Co4OsN4 (#215)
functional: PET-OMat-S (machine-learned potential)
cell volume: 91.99 Å³
number of formula units Z: 1

MnGa2Se4 (I-4)
functional: HSE
unit cell volume: 358.3 Å³
number of formula units Z: 2
volume per atom: 25.59 Å³

NbV5N3 (Cm)
functional: r²SCAN
unit cell volume (18 atoms): 195.9 Å³

Ta5MoIr6 (Pm)
functional: r²SCAN
cell volume (Z = 1): 189.0 Å³

TiTaN2 (#166)
functional: r²SCAN
volume of the conventional unit cell (hexagonal axes, 12 atoms): 120.9 Å³
volume per atom: 10.07 Å³

Cu5Sn (#5)
functional: r²SCAN
volume of the conventional unit cell: 157.6 Å³
number of formula units Z: 2
volume per atom: 13.14 Å³

Hf3ZrS8 (#71)
functional: GGA-PBE
cell volume: 550.5 Å³
number of formula units Z: 2

Fe2Zn (#12)
functional: r²SCAN
volume of the conventional unit cell: 148.9 Å³
number of atoms in the cell: 12

LaRh2GeP (#107)
functional: HSE
cell volume V (10 atoms): 173.0 Å³

Hf8C4N3 (#12)
functional: r²SCAN
unit cell volume (Z = 2): 386.1 Å³

YTi5Al4 (P4/mmm)
functional: r²SCAN+D3(BJ)-ATM
conventional cell volume: 172.4 Å³
number of formula units Z: 1
volume per atom: 17.24 Å³

Y6Ag4AlGa (#12)
functional: HSE
unit cell volume: 575.8 Å³
number of atoms in the cell: 24

Sc2Sb (P4/nmm)
functional: r²SCAN+rVV10
unit-cell volume: 138.5 Å³
number of formula units Z: 2

cubic SrHfO3
functional: GGA-PBE
volume of the unit cell (Z = 1): 71.79 Å³

Na3GaGeO5 (#19)
functional: r²SCANh
unit cell volume (Z = 4): 537.2 Å³

LaAg2Au2 (#71)
functional: HSEsol
cell volume (Z = 2): 211.2 Å³
volume per atom: 21.12 Å³